{"formula": "C13H9N3O", "sg": "Cc, No. 9", "xc": "r²SCAN+rVV10", "distance to the convex hull [meV atom⁻¹]": 294, "energy of cohesion [eV atom⁻¹]": 5.30, "density [g/cm3]": 1.45}
{"formula": "Ba2AmMoO6", "sg": "C2/m, No. 12", "xc": "r²SCAN+U", "remark": "Two compounds that might be among its lowest competing phases, AmMo5O8 (structure by analogy, space group P2_1/c, with 56 atoms in its primitive cell) and Am4Mo4O11 (structure by analogy, space group Pbam, with 76 atoms in its primitive cell), went uncalculated, so the energy above the hull may be too low", "distance to the convex hull [meV atom⁻¹]": 11}